With DFT-PBEsol, we obtain for Hg2S (Pn-3m) (remark: doubtful) a density of states within about 0.2 eV of the Fermi level of 0.705 states/eV per atom.
Calculations on the zirconium tantalum carbide Zr2TaC3 (I4/mmm) with WC yield a density of states within about 0.2 eV of the Fermi level of 0.238 states/eV per atom.
With PW91, we obtain for the (101) facet of L10 AgAu (P4/mmm) (slab thickness = 9.6 Å) a density of states within about 0.2 eV of the Fermi level of 0.302 states/eV per atom.
With DFT-r2SCAN, we obtain for hexagonal tungsten monocarbide (P-6m2) ((10-10) biaxial strain, ε = +1.5%) a density of states within about 0.2 eV of the Fermi level of 0.120 states/eV per atom, a Drude plasma energy (mean over directions) of 2.962 eV, a resistivity times mean free path, ρλ (mean over directions) of 32.52 10⁻¹⁶ Ω m², an energy relative to the unstrained cell of 13.20 meV/atom and a mean in-plane stress, positive in tension of 13.22 GPa.
With DFT-r2SCAN, we obtain for the tantalum molybdenum nitride TaMo2N3 (P-62m) a density of states within about 0.2 eV of the Fermi level of 0.535 states/eV per atom, a shear modulus (Hill average) of 187.1 GPa, a Young's modulus (Hill average) of 478.9 GPa, an elastic constant C11 of 643.9 GPa, an elastic constant C12 of 184.3 GPa and an elastic constant C13 of 208.3 GPa.
With DFT-PBEsol, we obtain for the (11-20) facet of Au-Ag compound AuAg3 (R-3m) (slab thickness = 8.6 Å) (remark: doubtful) a density of states within about 0.2 eV of the Fermi level of 0.316 states/eV per atom.
With DFT (LDA), we obtain for the Ti-Ta-Al compound TiTaAl2 (P4/mmm) a density of states within about 0.2 eV of the Fermi level of 0.671 states/eV per atom.
With DFT-r2SCAN, we obtain for AlB2-type zirconium boride (pressurized to 5 GPa) a density of states within about 0.2 eV of the Fermi level of 0.098 states/eV per atom.
Calculations on hcp yttrium (P6_3/mmc) (+1.5% (11-20) biaxial strain, out-of-plane dimension fixed) with PBEsol+SOC yield a density of states within about 0.2 eV of the Fermi level of 2.002 states/eV per atom and a mean Fermi velocity of 2.522 10⁵ m/s.
Calculations on Co2P (Fm-3m) with DFT-PBEsol (remark: doubtful) yield a density of states within about 0.2 eV of the Fermi level of 0.516 states/eV per atom.
With PBEsol+SOC, we obtain for A15 HgTi3 a density of states within about 0.2 eV of the Fermi level of 0.829 states/eV per atom.
With DFT-PBEsol, we obtain for the Ti-W-Co compound TiWCo6 (P-6m2) a density of states within about 0.2 eV of the Fermi level of 0.926 states/eV per atom, a shear modulus (Hill average) of 144.8 GPa, a Young's modulus (Hill average) of 370.1 GPa, an elastic constant C11 of 479.8 GPa, an elastic constant C12 of 192.3 GPa and an elastic constant C13 of 153.8 GPa.
With DFT-PBE, we obtain for rock-salt titanium(III) nitride (pressurized to 2.5 GPa) a density of states within about 0.2 eV of the Fermi level of 0.423 states/eV per atom and a mean Fermi velocity of 7.033 10⁵ m/s.
Calculations on the calcium copper silicide CaCu2Si2 (I4/mmm) with WC yield a density of states within about 0.2 eV of the Fermi level of 0.304 states/eV per atom.
With AM05, we obtain for C2HfN2Nb2Ti (P3m1) (-1% [11-20] uniaxial strain) a density of states within about 0.2 eV of the Fermi level of 0.235 states/eV per atom, an energy relative to the unstrained cell of 1.746 meV/atom and a uniaxial stress, positive in tension of -4.963 GPa.
Calculations on ordered Hf0.75Ti0.25N (P4/mmm) (same cell size and shape as Hf3ZrN4) with DFT-r2SCAN yield a density of states within about 0.2 eV of the Fermi level of 0.363 states/eV per atom.